Computed values

RhCuAgZn in F-43m by r2SCAN meta-GGA → formation energy per atom -0.11 eV atom⁻¹